Calculated properties

| Formula | Symmetry | Case | Theory | Median mean free path Λ of thermal energy carriers [nm] | Median group velocity v_g of the heat carriers [km s⁻¹] | Median lifetime of heat-carrying phonons [ps] |
|---|---|---|---|---|---|---|
| TaRhGe | F-43m | for T = 600 K | r2SCAN | 35 | 2.6 | 9.8 |
| VW₄Se₁₀ | R3m | for T = 300 K | r²SCAN+rVV10 | 160 | 2.6 | 55 |
| α-nickel diphosphate | P2₁/c | for T = 600 K | r²SCAN+U | 18 | 3.5 | 4.3 |
| post-spinel trimanganese tetroxide | - | for T = 600 K | r²SCAN+U | 4.0 | 3.0 | 1.2 |
| GdRuO4 | P-1 | at 300 K | r2SCAN | 30 | 2.7 | 10 |
| Ca₂MnTiO₆ | P2₁/c | for T = 600 K | r²SCAN+U | 12 | 4.3 | 3.0 |
| Pr₂Ta₂O₇Cl₂ | C2/m | for T = 600 K | r2SCAN | 11 | 2.7 | 3.7 |
| Rb₂NaMnO₄ | P2₁/m | for T = 300 K | r²SCAN+U | 3.2 | 2.0 | 1.7 |
| scheelite-type calcium selenate | - | for T = 300 K | r2SCAN | 12 | 3.0 | 3.8 |
| distrontium copper trioxide | Immm | for T = 600 K | r2SCAN | 15 | 3.2 | 4.2 |
| BaP₁₅ | P-1 | for T = 600 K | r²SCAN+rVV10 | 14 | 2.6 | 5.8 |
| Y3RuO7 | Amm2 | at 300 K | r2SCAN | 13 | 3.3 | 3.6 |
| calcium dioxide | C2/c | for T = 300 K | r2SCAN | 14 | 3.7 | 3.6 |
| sodium orthogermanate | P-1 | for T = 600 K | r2SCAN | 8.2 | 3.0 | 2.4 |
| AgSiBO4 | I-4 | at 600 K | r2SCAN | 2.7 | 3.2 | 0.90 |
| Ba₃Sc₂O₅S | P4/mmm | for T = 600 K | r2SCAN | 2.3 | 2.6 | 1.6 |
| MgZnTe2 | P3m1 | at 300 K | r²SCAN+rVV10 | 87 | 1.8 | 50 |
| B2SeS2 | I41md | at 300 K | r2SCAN | 170 | 3.5 | 42 |
| Ba₂CrTaO₆ | Fm-3m | for T = 600 K | r²SCAN+U | 25 | 3.0 | 7.9 |
| PbTeO3 | P41 | at 300 K | r2SCAN | 8.4 | 1.5 | 5.0 |
| Rb₂AgVSe₄ | Fddd | for T = 300 K | r²SCAN+rVV10 | 7.3 | 1.3 | 4.5 |
| Mg₃HgTe₄ | P-43m | for T = 300 K | r²SCAN+rVV10 | 20 | 1.5 | 14 |
| OsSbSe | P2₁/c | for T = 600 K | r2SCAN | 40 | 2.7 | 15 |
| Cu2Cr3TiS8 | R-3m | at 600 K | r2SCAN | 90 | 3.1 | 20 |